Zr3Ti gate electrode on amorphous ZrO2 by r2SCAN with HSE06 band edges (remark: a learned potential made the glass; doubtful) → p-SBH 4.186 eV
largely disordered LaTl gate electrode on amorphous HfSiO4, interfacial oxygen 4.5 nm⁻² by r2SCAN with HSE06 band edges (remark: a learned potential made the glass; doubtful) → p-SBH 5.091 eV
largely disordered Y3Ir gate electrode on amorphous Al2O3, interfacial oxygen 2 nm⁻² by r2SCAN with HSE06 band edges (remark: a learned potential made the glass; doubtful) → p-SBH 5.288 eV
amorphous Ba0.6Zr0.4O1.4 on GaN by r2SCAN with hybrid band edges (remark: a learned potential made the glass) → valence band discontinuity (barrier for holes) 0.266 eV
amorphous B0.8Ta0.2O1.7 on GaN by r2SCAN with hybrid band edges (remark: a learned potential made the glass) → valence band discontinuity (barrier for holes) 2.038 eV